DFT results

Compound & Symmetry & System & Theory & Remark & Result \\
\hline
rhombohedral RhNi$_3$Ti$_4$ & R$\bar{3}$m, No. 166 & - & r²SCAN & - & formation energy relative to the convex hull 64 meV/atom; cohesion energy 5.22 eV atom⁻¹; electronic DOS g(E$_F$) 1.07 per eV per atom; bare Sommerfeld coefficient 20.24 mJ/(mol K²); crystal density 7.11 g/cm^3 \\
(GeO$_2$)$_{0.89}$(TiO$_2$)$_{0.11}$ glass & - & - & r²SCAN+rVV10 & a learned potential made the glass & vibrational entropy at 300 K 2.33 k_B per atom; phonon zero-point energy 78.7 meV/atom \\
rhombohedral GaNi$_8$Hf$_3$ & R3m, No. 160 & - & r²SCAN & - & formation energy relative to the convex hull 75 meV/atom; cohesion energy 5.39 eV atom⁻¹; electronic DOS g(E$_F$) 0.64 per eV per atom; bare Sommerfeld coefficient 18.1 mJ/(mol K²); crystal density 11.4 g/cm^3; DFT+SOC formation energy -0.465 eV atom⁻¹ \\
cubic Cr$_4$TaSc & F$\bar{4}$3m, No. 216 & - & r²SCAN & - & formation energy relative to the convex hull 178 meV/atom; cohesion energy 4.15 eV atom⁻¹; electronic DOS g(E$_F$) 0.44 per eV per atom; bare Sommerfeld coefficient 6.24 mJ/(mol K²); crystal density 8.55 g/cm^3; DFT+SOC formation energy 0.175 eV atom⁻¹ \\
TiV2Mn & Immm & - & PBEsol+DMFT & - & Sommerfeld coefficient γ 13.384 mJ/(mol K²) \\
Sc3RhPdGa3Ge & P-6 & - & r²SCAN & - & formation energy relative to the convex hull 14 meV/atom; cohesion energy 4.66 eV atom⁻¹; electronic DOS g(E$_F$) 0.44 per eV per atom; bare Sommerfeld coefficient 9.36 mJ/(mol K²); crystal density 6.67 g/cm^3 \\
monoclinic Cs$_3$Pb$_2$C$_3$O$_9$I & C2/m, No. 12 & - & r²SCAN & - & vibrational contribution to the entropy at 50 K 126 J/(mol K); vibrational contribution to the entropy at 100 K 263 J/(mol K); vibrational contribution to the entropy at 200 K 445 J/(mol K); vibrational contribution to the entropy at 298 K 565 J/(mol K); vibrational contribution to the entropy at 600 K 815 J/(mol K); vibrational contribution to the entropy at 1000 K 1024 J/(mol K) \\
Hf$_{0.68}$Si$_{0.32}$O$_{1.405}$N$_{0.396}$ glass & - & - & r²SCAN+rVV10 & a learned potential made the glass & vibrational entropy at 300 K 2.19 k_B per atom; phonon zero-point energy 79.9 meV/atom \\
W$_{46}$Ta$_{29}$Co$_{10}$N$_{15}$ glass & - & - & r²SCAN & a learned potential made the glass & vibrational entropy at 300 K 4.03 k_B per atom; phonon zero-point energy 36.8 meV/atom \\
orthorhombic Co$_2$Mg$_3$Sc$_2$ & Cmmm, No. 65 & - & r²SCAN & - & formation energy relative to the convex hull 52 meV/atom; cohesion energy 3.35 eV atom⁻¹; electronic DOS g(E$_F$) 0.41 per eV per atom; bare Sommerfeld coefficient 6.79 mJ/(mol K²); crystal density 3.44 g/cm^3 \\
monoclinic ReTlBr$_6$ & C2/c, No. 15 & - & r²SCAN+rVV10 & - & formation energy relative to the convex hull 10 meV/atom; cohesion energy 2.94 eV atom⁻¹; electronic DOS g(E$_F$) 0.44 per eV per atom; bare Sommerfeld coefficient 8.24 mJ/(mol K²); crystal density 6.01 g/cm^3; DFT+SOC formation energy -0.507 eV atom⁻¹ \\
Sr3Ag4Au4 & Immm & - & r²SCAN & - & formation energy relative to the convex hull 40 meV/atom; cohesion energy 3.27 eV atom⁻¹; electronic DOS g(E$_F$) 0.32 per eV per atom; bare Sommerfeld coefficient 8.2 mJ/(mol K²); crystal density 9.12 g/cm^3; DFT+SOC formation energy -0.488 eV atom⁻¹ \\
BaGa2O4 & Cc & - & r²SCAN & - & vibrational contribution to the entropy at 50 K 17.5 J/(mol K); vibrational contribution to the entropy at 100 K 50.4 J/(mol K); vibrational contribution to the entropy at 200 K 111.3 J/(mol K); vibrational contribution to the entropy at 298 K 160.3 J/(mol K); vibrational contribution to the entropy at 600 K 266.0 J/(mol K); vibrational contribution to the entropy at 1000 K 351.4 J/(mol K) \\
rhombohedral ScNaS$_2$ & R$\bar{3}$m, No. 166 & - & r²SCAN & - & vibrational contribution to the entropy at 50 K 5.6 J/(mol K); vibrational contribution to the entropy at 100 K 27.6 J/(mol K); vibrational contribution to the entropy at 200 K 74.8 J/(mol K); vibrational contribution to the entropy at 298 K 109.6 J/(mol K); vibrational contribution to the entropy at 600 K 176.0 J/(mol K); vibrational contribution to the entropy at 1000 K 226.0 J/(mol K) \\
tetragonal ordered Ag$_3$In$_{0.5}$Al$_{0.5}$ & P4/mmm, No. 123 & - & r²SCAN & - & formation energy relative to the convex hull 33 meV/atom; cohesion energy 2.93 eV atom⁻¹; electronic DOS g(E$_F$) 0.28 per eV per atom; bare Sommerfeld coefficient 2.60 mJ/(mol K²); crystal density 9.36 g/cm^3 \\
orthorhombic IrRh$_2$Fe$_2$Y$_2$B$_4$ & Fmmm, No. 69 & - & r²SCAN & - & formation energy relative to the convex hull 60 meV/atom; cohesion energy 6.09 eV atom⁻¹; electronic DOS g(E$_F$) 0.36 per eV per atom; bare Sommerfeld coefficient 9.2 mJ/(mol K²); crystal density 8.32 g/cm^3; DFT+SOC formation energy -0.601 eV atom⁻¹ \\
orthorhombic Ga$_2$In$_3$Ba$_8$ & Cmmm, No. 65 & - & r²SCAN & - & formation energy relative to the convex hull 91 meV/atom; cohesion energy 2.61 eV atom⁻¹; electronic DOS g(E$_F$) 0.79 per eV per atom; bare Sommerfeld coefficient 24.2 mJ/(mol K²); crystal density 4.52 g/cm^3 \\
tetragonal AlNi$_2$Sc & P4/mmm, No. 123 & - & PBEsol+DMFT & - & Sommerfeld coefficient γ 6.684 mJ/(mol K²) \\
hexagonal Ni$_{12}$Sc$_2$P$_7$ & P$\bar{6}$, No. 174 & - & r²SCAN & - & formation energy relative to the convex hull 0.0 meV/atom; cohesion energy 4.97 eV atom⁻¹; electronic DOS g(E$_F$) 0.52 per eV per atom; bare Sommerfeld coefficient 25.8 mJ/(mol K²); crystal density 6.82 g/cm^3 \\
TaTiPtSe6 & Cm & pressure: 2 GPa & PBEsol+DMFT & - & Sommerfeld coefficient γ 12.132 mJ/(mol K²) \\
tetragonal CuRh$_5$Os$_2$ & I4/mmm, No. 139 & - & PBEsol+DMFT & - & Sommerfeld coefficient γ 25.408 mJ/(mol K²) \\
tetragonal InZn$_2$Au$_2$ & I4/mmm, No. 139 & - & r²SCAN & - & formation energy relative to the convex hull 58 meV/atom; cohesion energy 2.63 eV atom⁻¹; electronic DOS g(E$_F$) 0.33 per eV per atom; bare Sommerfeld coefficient 3.85 mJ/(mol K²); crystal density 11.56 g/cm^3; DFT+SOC formation energy -0.197 eV atom⁻¹ \\
tetragonal AgY$_2$La & P4mm, No. 99 & - & r²SCAN & - & formation energy relative to the convex hull 42 meV/atom; cohesion energy 3.88 eV atom⁻¹; electronic DOS g(E$_F$) 0.90 per eV per atom; bare Sommerfeld coefficient 8.52 mJ/(mol K²); crystal density 5.85 g/cm^3 \\
tetragonal AgTiHf & I4mm, No. 107 & - & PBEsol+DMFT & - & Sommerfeld coefficient γ 3.675 mJ/(mol K²) \\